DFT results

NbV₂Ru₃ (space group P4/mmm) | r²SCAN | cohesive energy per atom 6.10 eV per atom | N(EF) 0.70 per eV per atom | bare linear specific-heat coefficient γb 9.90 mJ/(mol K²) | density 9.69 g cm⁻³
V₄Pd₅Pt₄ (space group I4/m) | r²SCAN | distance to the convex hull 64 meV/atom | cohesive energy per atom 5.16 eV per atom | N(EF) 0.77 per eV per atom | bare linear specific-heat coefficient γb 23.8 mJ/(mol K²) | density 13.26 g cm⁻³ | formation energy with SOC -0.393 eV per atom